First-principles data

Formula; Space group; System; Theory; Remark; Surface energy [J/m²]
Zn2Sn2As3P; C2; (100) surface; r2SCAN+rVV10; may be polar; 1.09
ordered NiGe0.5Si0.5; P2_1/m, monoclinic; (100) facet, terminated by half a plane of Ni, with Si beneath; r2SCAN; -; 2.13
NiSi2Tb3; Pnma, orthorhombic; (101) facet, Tb-terminated, with Tb and TbSi beneath; r2SCAN; -; 1.07
BaO8P2Sr2; R-3m, rhombohedral; (01-18) facet; r2SCAN; -; 0.71
Li2S2; P4_2/mnm, tetragonal; (101) facet; r2SCAN; -; 0.31
Au3CaCuLu3Si4; P6_3/mmc, hexagonal; (10-12) facet; r2SCAN; perhaps lowered by a distortion; 1.31
Pt5Rh; P4/mmm, tetragonal; (110) facet, t_film = 5.8 Å; PBEsol; -; 2.34
BaMoO4; C2/m; (010) surface, ending in 2 O (out of MoO2) over Mo (out of MoO2) and Ba; r2SCAN; -; 0.34
Ca2GaPd2; C2/c, monoclinic; (001) facet, terminated by half a plane of Ga, with Ca beneath; r2SCAN; -; 1.07
Be2GeSiN4; Pc; (010) surface; r2SCAN+rVV10; -; 2.52
dolomite (C2CaMgO6); -; (10-14) facet; r2SCAN; -; 0.56
V3Tc2; I4/mmm; (110) surface; r2SCAN; -; 3.19
CoNb2; I4/mcm, tetragonal; (101) facet, t_film = 9.6 Å; HSE06; doubtful: it includes the strain energy of another functional's geometry; 2.78
Ga4Ge4Ir4OsRuZn2; Pnn2, orthorhombic; (013) facet; r2SCAN; may be polar; 1.57
Co3Mn2NiSi3; P6_3/mcm, hexagonal; (10-10) facet; r2SCAN; -; 1.84
Mg2N8Si5; Cc, monoclinic; (001) facet; r2SCAN+rVV10; may be polar; 2.67